Computed values

Calculations on KYAs2O7 in C2 with DFT-r2SCAN yield a volume of the unit cell (Z = 2) of 336.8 Å³.

Calculations on Sr3AsP in P3m1 with PET-MAD-S 1.6 (machine-learned potential) (remark: doubtful: it relaxed to a cell whose proportions differ from the given one's by over 8%) yield a volume of the conventional unit cell of 161.6 Å³ and a number of formula units Z of 1.

With DFT-PBEsol, we obtain for Ni3AsS in Pmc21 a conventional cell volume (Z = 2) of 134.7 Å³.

Calculations on Se in P3121 with r2SCAN+rVV10 (remark: doubtful: it relaxed to a cell whose proportions differ from the given one's by over 8%) yield a unit cell volume (3 atoms) of 80.47 Å³ and a volume per atom of 26.82 Å³.

Calculations on MgZr3C in Pm-3m with DFT-r2SCAN yield a cell volume V of 97.12 Å³ and a number of formula units Z of 1.

Calculations on Pd7BiTe2 in I4/mmm with DFT-r2SCAN yield a cell volume V of 378.8 Å³ and a number of atoms in the cell of 20.

With DFT (LDA), we obtain for In2NSb in R3m a unit-cell volume (hexagonal axes) of 277.5 Å³, a number of formula units Z of 3 and a volume per atom of 23.12 Å³.

Calculations on Ag2Si3 in P-3m1 with AM05 yield a cell volume (5 atoms) of 88.51 Å³.

Calculations on CaCuP2O7 in P2_1/c with DFT-r2SCAN yield a cell volume (Z = 4) of 517.9 Å³.

Calculations on rock-salt ScS in Fm-3m with rev-vdW-DF2 yield a unit cell volume of 139.8 Å³ and a number of atoms in the cell of 8.

Calculations on TaMoS4 in R3m with optB88-vdW yield a volume of the conventional unit cell (hexagonal axes, 18 atoms) of 338.3 Å³.

Calculations on Ti2MoPd in Fm-3m with EAM (force field) yield a unit cell volume of 270.3 Å³, a number of formula units Z of 4 and a volume per atom of 16.89 Å³.

Calculations on GeTe2 in P3_121 with DFT-HSE06 yield a cell volume V of 311.1 Å³ and a number of formula units Z of 3.

Calculations on Mg2Sc6NO in Fm-3m with WC yield a unit cell volume (40 atoms) of 710.4 Å³.

Calculations on Li2SiO3 in Cmc2_1 with r2SCAN+D4 yield a cell volume V of 231.6 Å³ and a number of formula units Z of 4.

With DFT-PBE, we obtain for HfTaC2 in Cm a unit cell volume of 284.3 Å³ and a number of formula units Z of 6.

Calculations on Be2AsN3 in Imm2 with DFT-r2SCAN yield a unit-cell volume (Z = 2) of 102.8 Å³.

Calculations on Sr2HfTiO6 in P4/mmm with WC yield a unit cell volume of 128.7 Å³, a number of atoms in the cell of 10 and a volume per atom of 12.87 Å³.

Calculations on Fe in Fm-3m with DFT-PBEsol (remark: doubtful) yield a unit cell volume of 39.98 Å³ and a number of atoms in the cell of 4.

Calculations on CaAcGaO4 in I4mm with DFT-PBEsol yield a unit cell volume of 185.1 Å³ and a number of atoms in the cell of 14.

With r2SCAN+rVV10, we obtain for CsLuGeSe3 in P21/m a conventional cell volume of 374.0 Å³ and a number of formula units Z of 2.

With HSE06+D3, we obtain for BiSBr in Pnma a unit cell volume of 310.1 Å³, a number of formula units Z of 4 and a volume per atom of 25.84 Å³.

Calculations on Co3O4 in Fd-3m with r2SCAN0 yield a conventional cell volume of 518.6 Å³, a number of formula units Z of 8 and a volume per atom of 9.260 Å³.

Calculations on Nb4Co3Ni3Cu2 in Pm with DFT-PBEsol yield a unit cell volume (12 atoms) of 150.9 Å³.

With SG4, we obtain for GaTaO4 in Cmmm a unit cell volume of 131.3 Å³ and a number of formula units Z of 2.

With rSCAN, we obtain for CsCdP in P-6m2 a unit cell volume of 97.94 Å³ and a number of formula units Z of 1.

With r2SCAN+U, we obtain for Zn5Ni2O9 in I4_1/acd a cell volume of 1286 Å³ and a number of formula units Z of 8.

Calculations on TiC in P63/mmc with PET-OMAD-S (machine-learned potential) yield a unit cell volume (Z = 2) of 42.04 Å³.

Calculations on InAt in Fm-3m with WC yield a cell volume V (Z = 4) of 322.6 Å³ and a volume per atom of 40.33 Å³.

With r2SCAN+rVV10, we obtain for CrS in R-3 a cell volume (hexagonal axes, 36 atoms) of 682.6 Å³.

Calculations on Zr5OsC3 in P4/nmm with DFT-r2SCAN yield a volume of the conventional unit cell (Z = 2) of 277.4 Å³ and a volume per atom of 15.41 Å³.

Calculations on LaEuTi2O6 in Imm2 with DFT-r2SCAN yield a volume of the unit cell of 240.2 Å³ and a number of atoms in the cell of 20.